DFT results

formula & symmetry & case & functional & remark & result & experimental value \\
\hline
HfZrMo$_{4}$O$_{16}$ & No. 6 & (001) biaxial strain, ε = +1.6% & PBEsol & - & strain-induced change in total energy 2.600 meV/atom; avg. in-plane stress (+ = tension) 1.690 GPa & - \\
rock-salt LaS & Fm-3m & - & AM05 & - & calculated band gap 0.00 eV & band gap 0 eV (a metal, no gap) \\
C$_{9}$H$_{19}$NO$_{7}$ & No. 1 & - & r2SCAN + SOC & - & spin splitting of the valence band 0.00 meV; conduction band spin-splitting energy 0.00 meV & - \\
ZnGa2GeN4 & I-42m & - & r2SCAN & - & C11 279 GPa; C12 147 GPa; C13 153 GPa; C33 275 GPa; C44 156 GPa; C66 151 GPa & - \\
La$_{3}$CuIn$_{3}$Ge$_{2}$ & No. 189 & - & r2SCAN & - & principal component of the electric field gradient at the germanium site -13.3 ×10²¹ V/m²; EFG asymmetry (Ge) 0.00; Ge quadrupolar coupling constant C$_{Q}$ (absolute value) 63.0 MHz; maximum germanium nuclear quadrupole resonance (NQR) frequency 10.5 MHz & - \\
Ca$_{2}$LaInS$_{4}$ & No. 74 & Imma ordering, 62% unlike pairs & PET-OMat-S+D3(BJ) (machine-learned potential) & - & bulk elastic modulus 51 GPa & - \\
Pt$_{4}$Ge$_{3}$SiTe$_{4}$ & No. 146 & temperature: 300, bands: hse06, carriers: holes, doping: 19 & perturbation theory (r2SCAN) & - & electronic contribution to the dielectric constant as entered in AMSET 24.5 & - \\
rock-salt EuO & - & - & AM05 & - & net magnetic moment μ 3.45 Bohr magnetons per atom & saturation moment per atom 3.4 μB (rock-salt) \\
Pd(001)/Si-terminated X1 oxyorthosilicate-structured La$_{2}$SiO$_{5}$(010) interface & - & - & r2SCAN+rVV10 & this method failed a lab check: a work of adhesion's change between two substrates & work of separation (WoS) 1.02 J m⁻²; W$_{adh}$ (upper limit 2 × metal surface energy) 1.02 J m⁻²; Young's contact angle 121 deg & - \\
Sr$_{2}$Co$_{2}$GaC & No. 71 & - & r2SCAN & The state that began with all its spins parallel has lost its moments, and lies 78 meV per spin above this order in r2SCAN, which is far less than parallel spins do in the model. So its spins don't follow the model, and none of these values can be relied on & MFA critical temperature T$_{c}$ 768 K; paramagnetic Curie–Weiss temperature -742 K; width of the magnon spectrum 416 meV & - \\
Zr3Se & P42/n & - & r2SCAN & - & 4d orbital population per Zr atom (occupied states) 3.2; band center ε_4d − E$_{F}$ of occupied Zr states -1.72 eV; 4p orbital population per Se atom (occupied states) 4.3; band center ε_4p − E$_{F}$ of occupied Se states -5.84 eV & - \\
Ag$_{2}$Cu$_{3}$ & No. 84 & $\mathrm{Cd_{Cu}}$ center (next to 6 Ag and 6 Cu), substitution level 1/18 & LDA & - & average DOS within approximately ±0.4 eV of the Fermi level 0.277 states/eV per atom & - \\
Tl$_{2}$Au$_{4}$S$_{3}$ & No. 59 & $\mathrm{Cd_{Au}}$ center (site 2 of 2), substitution level 1/16 & r2SCAN+rVV10 & - & energy of substitution 0.41 eV & - \\
Ca$_{8}$AsP$_{3}$I$_{4}$ & No. 166 & $\mathrm{Mn_{Ca}}$ center, Wyckoff position 18h (0.16, 0.84, 0.6), at the chemical potential limit most favourable to the defect & r2SCAN+rVV10 with HSE06 band edges & - & E$_{form}$ at the VBM (q = -1) 3.04 eV & - \\
LaYNi$_{2}$Ga$_{2}$ & No. 164 & - & r2SCAN & - & imaginary dielectric function ε$_{2}$ (interband only) at 0.5 eV 70; imaginary dielectric function ε$_{2}$ (interband only) at 0.75 eV 45; imaginary dielectric function ε$_{2}$ (interband only) at 1 eV 31; imaginary dielectric function ε$_{2}$ (interband only) at 1.25 eV 20; imaginary dielectric function ε$_{2}$ (interband only) at 1.5 eV 18; imaginary dielectric function ε$_{2}$ (interband only) at 2 eV 13 & - \\
Zr$_{3}$Pd$_{4}$Bi$_{3}$As & No. 23 & - & r2SCAN & - & mean interatomic distance between bismuth and its 4 nearest neighbouring atoms 2.783 Å & - \\
ScB3N4 & P-4m2 & on the lattice of AlB3N4 & r2SCAN+D3(BJ) & - & calculated smallest valence-to-conduction band gap at the same k-point 1.613 eV & - \\
Fddd TiGe2(111) on P21/m ZrTe3(001) & - & - & r2SCAN+rVV10 & - & work of interfacial separation 0.58 J m⁻²; minimum atom–atom distance between film and substrate 2.85 Å; contact potential -0.41 eV & - \\
Nb2V4Ga3N3 & C2/c & - & r2SCAN & - & net magnetic moment μ 0.00 Bohr magnetons per atom & - \\
Cu$_{7}$BiO$_{12}$ & No. 204 & neutral $\mathrm{V_{Cu}}$ center (6-fold site), 40 atoms per supercell, pure elements as reference & HSE06 & doubtful: it includes the strain energy of another functional's geometry & ΔE$_{f}$ 2.73 eV & - \\
Sr$_{3}$Rh$_{2}$Sb$_{3}$ & No. 63 & - & r2SCAN+rVV10 & - & principal component of the electric field gradient at the rhodium site 4.80 ×10²¹ V/m²; EFG asymmetry (Rh) 0.07 & - \\
La5AuZn4 & P4/mmm & - & r2SCAN & - & net magnetic moment μ 0.00 Bohr magnetons per atom & - \\
Cu3 F12 Ru1 Tl2 & C2/m & - & r2SCAN shifted to the HSE06 gap & - & long-wavelength refractive index 1.68; electronic dielectric constant 2.84; real part of the complex refractive index at 589 nm 1.74; optical birefringence (λ → ∞) 0.039; optical birefringence at 589 nm 0.035; direct absorption onset at α = 1 μm⁻¹ 2.57 eV & - \\
BaLaI$_{4}$ & No. 15 & - & r2SCAN+rVV10 & - & C44 14.6 GPa; C55 12.0 GPa; C66 4.8 GPa; C15 2.0 GPa; C25 1.7 GPa; C35 -2.4 GPa & - \\